Simulation summary

Within r2SCAN meta-GGA, Sr2Cu2Si [C2/c, no. 15] is found to have an elastic stiffness C11 of 59.3 GPa, an elastic stiffness C12 of 20.5 GPa, an elastic stiffness C13 of 37.9 GPa, an elastic stiffness C22 of 78.9 GPa, an elastic stiffness C23 of 32.8 GPa and an elastic stiffness C33 of 84.3 GPa.